Simulation summary

Within PBEsol, Ag2Cu2Cd2SnGeSe8 (space group C2) is found to have a unit-cell volume (32 atoms) of 795.9 Å³ and a volume per atom of 24.87 Å³.
Within r2SCANh, LuCsGeO4 (space group Pna21) is found to have a unit-cell volume of 578.2 Å³, a number of formula units Z of 4 and a volume per atom of 20.65 Å³.